monoclinic Mg3Ba2F10 in C2/m, native F interstitial; r²SCAN with HSE06 band edges; 0–0 transition energy for electron capture starting from charge state 0: 7.42 eV; lattice relaxation energy for electron capture by the 0 charge state: 2.04 eV; average phonon energy ⟨ħω⟩ for electron trapping at a defect of charge 0: 52 meV; lower limit on the Huang–Rhys factor for electron capture by a center of charge 0: 39.2; classical barrier for electron capture by multiphonon emission at a center of charge 0: 3.54 eV; vertical emission energy for radiative electron capture by the 0 state: 5.38 eV
tetragonal NbTaGe2As2 in P4mm; r2SCAN (remark: metallic, and in good metals electrons carry most of the heat); ratio of bulk to shear moduli (K/G): 1.54; longitudinal sound velocity: 5.55 km/s; transverse wave speed cT: 3.28 km/s; average speed of sound: 3.63 km/s; Debye temperature TD: 421 K; κ_min: 1.0 W/m-K
trigonal Ga2Nb4BC in P-31m; PET-OMAD-S (machine-learned potential); formation energy from the elements: -0.56 eV atom⁻¹
tetragonal Cs2SbI5 in I4mm; r²SCAN+rVV10; energy spacing of the two uppermost valence bands: 0.21 eV